compound & symmetry & case & measured & method & result \\
\hline
SnCl3 & C2/m & - & - & rVV10 & min. optical phonon freq. at Γ (imag. as negative) 30.27 1/cm \\
IrPt2Al2 & P-3m1 & at 5 GPa & - & DFT-PBEsol & min. optical phonon freq. at Γ (imag. as negative) 126.5 1/cm \\
K2Li2SeTe & P4mm & +2.4% uniaxial strain along [110], other dimensions held & - & PET-OMat-S (machine-learned potential) & min. optical phonon freq. at Γ (imag. as negative) 76.43 1/cm \\
CuTi2 & I4/mmm & - & - & MACE-MPA-0 (machine-learned potential) & min. optical phonon freq. at Γ (imag. as negative) 164.5 1/cm \\
Au2Cs3I & Immm & - & - & DFT-PBEsol & min. optical phonon freq. at Γ (imag. as negative) 24.90 1/cm; one-third of the trace of the high-frequency dielectric tensor 3.519; zero-frequency electronic refractive index (directional average) 1.876 \\
Zr2CO & R3m & - & - & PET-OMAD-S (machine-learned potential) & min. optical phonon freq. at Γ (imag. as negative) 163.7 1/cm \\
Ge5C3 & P-4m2 & - & - & DFT-PBEsol & min. optical phonon freq. at Γ (imag. as negative) -670.5 1/cm \\
BiInRb2I6 & R3 & - & - & PET-OMAD-S (machine-learned potential) & min. optical phonon freq. at Γ (imag. as negative) 23.22 1/cm \\
skippenite (Bi2Se2Te) & R-3m & - & - & DFT (LDA) & min. optical phonon freq. at Γ (imag. as negative) 46.03 1/cm \\
Co2Pd3 & C2/m & - & - & DFT-PBEsol & min. optical phonon freq. at Γ (imag. as negative) 132.7 1/cm \\
KAg2PTe4 & I-42m & - & - & DFT-r2SCAN & min. optical phonon freq. at Γ (imag. as negative) -27.96 1/cm \\
NbAgK2O4 & I-4 & - & - & DFT-PBEsol & min. optical phonon freq. at Γ (imag. as negative) 55.98 1/cm; one-third of the trace of the high-frequency dielectric tensor 3.296; zero-frequency electronic refractive index (directional average) 1.815; ne − no 0.038 \\
Hg7S4Se3 & R3m & - & - & PET-OMat-S (machine-learned potential) & min. optical phonon freq. at Γ (imag. as negative) 15.07 1/cm \\
Ag2Cu2Co & P3m1 & pressure: 16 GPa & - & DFT-r2SCAN & min. optical phonon freq. at Γ (imag. as negative) 103.5 1/cm \\
GaHgPdBa & R3m & - & - & N12 & min. optical phonon freq. at Γ (imag. as negative) 70.36 1/cm \\
ZnPdV4 & P4/mmm & in the unit cell of V4NiZn & - & PET-OMat-S (machine-learned potential) & min. optical phonon freq. at Γ (imag. as negative) 61.32 1/cm \\
Ga4Ti2Lu & I4/mmm & +3.6% [001] uniaxial strain & - & DFT-r2SCAN & min. optical phonon freq. at Γ (imag. as negative) 62.60 1/cm \\
bismuthinite (Bi2S3) & Pnma & - & - & rVV10 & min. optical phonon freq. at Γ (imag. as negative) 16.66 1/cm \\
GaIn2Y2N5 & R-3m & in the unit cell of Sc2In2GaN5 & - & DFT-PBEsol & min. optical phonon freq. at Γ (imag. as negative) 86.31 1/cm; one-third of the trace of the high-frequency dielectric tensor 8.733; zero-frequency electronic refractive index (directional average) 2.955; ne − no -0.082 \\
ZrTaSTe3 & P3m1 & - & - & rVV10 & min. optical phonon freq. at Γ (imag. as negative) 22.78 1/cm \\
CaYLiS3 & C2/m & - & - & DFT-PBEsol & min. optical phonon freq. at Γ (imag. as negative) 89.93 1/cm; one-third of the trace of the high-frequency dielectric tensor 6.084; zero-frequency electronic refractive index (directional average) 2.467 \\
YCdAsSe & R3m & - & - & DFT (LDA) & min. optical phonon freq. at Γ (imag. as negative) 23.08 1/cm \\
Hg4SSeTe2 & P3m1 & - & - & SevenNet-l3i5 (machine-learned potential) & min. optical phonon freq. at Γ (imag. as negative) 16.93 1/cm \\
spinel Mg2GeO4 & - & +1.5% [001] uniaxial strain & - & BLYP & min. optical phonon freq. at Γ (imag. as negative) 188.9 1/cm \\
cubic Laves phase Co2Ti & - & - & - & HISS+SOC & min. optical phonon freq. at Γ (imag. as negative) -97.79 1/cm \\
Cd5MgTe6 & C222 & +3% shear deformation between [010] and [001] & - & DFT-PBEsol & min. optical phonon freq. at Γ (imag. as negative) 33.79 1/cm \\
BN & P-6m2 & pressure: 1.5 GPa & - & r²SCAN+rVV10 & min. optical phonon freq. at Γ (imag. as negative) 66.12 1/cm \\
α-GeSe & Pnma & -0.5% uniaxial strain along [010] & - & r²SCAN+rVV10 & min. optical phonon freq. at Γ (imag. as negative) 32.99 1/cm \\
ZnAgYLa & F-43m & - & - & DFT-PBEsol & min. optical phonon freq. at Γ (imag. as negative) 76.19 1/cm \\
β1-AlCu3 & - & biaxial ε∥ = +2%, (111) plane & - & DFT-HSE06 & min. optical phonon freq. at Γ (imag. as negative) 136.1 1/cm \\
CsVSe2 & C2/c & - & - & DFT-r2SCAN & min. optical phonon freq. at Γ (imag. as negative) 32.72 1/cm \\
dreyerite (VBiO4) & - & - & VBiO4 (phase not stated): refractive index 2.45 (single crystal, at 670 nm, mean refractive index) & DFT-r2SCAN & min. optical phonon freq. at Γ (imag. as negative) 64.87 1/cm; one-third of the trace of the high-frequency dielectric tensor 5.333; zero-frequency electronic refractive index (directional average) 2.309; ne − no 0.320 \\